Calculated properties

Ti$_2$CrTe$_6$ (space group C2/m) was studied in r2SCAN+rVV10, where its abs(m$_{spin}$) on Cr (SOC) equals 3.00 μ_B.
Within DFT-r2SCAN, CoMgGe (space group Pnma) is found to have an average volume per atom of 14.8 Å³ per atom.
Bi$_{28}$Sn$_{11}$Sr$_{28}$K$_4$ (space group P23) was studied in DFT-HSE06, where its calculated VBM–CBM gap equals 0.75 eV.
RhMg$_2$Si$_3$ (space group P6$_3$/mmc) was studied in DFT-r2SCAN, where its V$_{zz}$(Rh) equals 7.38 ×10²¹ V/m², its EFG asymmetry parameter η at the Rh site equals 0.00, its V$_{zz}$(Si) equals -3.87 ×10²¹ V/m² and its EFG asymmetry parameter η at the Si site equals 0.64.
Within DFT-r2SCAN, Ga$_2$Pt$_3$Ca (space group P6/mmm) is found to have a bare intraband plasma frequency ħω_p of 5.84 eV, a lowest bare plasma energy over all polarisations of 3.29 eV, an energy of the lowest plasmon mode of 13.54 eV, a localised surface plasmon Q factor (−ε$_1$/ε$_2$) for 633 nm light of 0.69 and a fraction of incident sunlight absorbed by an opaque specimen of 33 %.
Within DFT-r2SCAN, Sc$_8$P$_3$NSe$_3$ (space group R-3m) is found to have a V$_{zz}$(P) of -0.93 ×10²¹ V/m², an EFG asymmetry parameter η at the P site of 0.52, a V$_{zz}$(N) of 0.16 ×10²¹ V/m², an EFG asymmetry parameter η at the N site of 0.00, a size of the N NMR quadrupolar coupling C$_Q$ of 0.078 MHz and a frequency of the uppermost N NQR line of 0.059 MHz.
Within r2SCANh, Li2Ni5MnO8 (space group P4122) is found to have an average volume per atom of 8.8 Å³ per atom.
Within DFT-r2SCAN, CuSr$_2$SbS$_5$ (space group Cmc2$_1$) is found to have an E_above_hull of 88 meV/atom, a cohesive energy per atom of 3.94 eV per atom, a ρ of 4.16 g/cm^3 and a formation enthalpy with spin-orbit coupling of -1.181 eV per atom.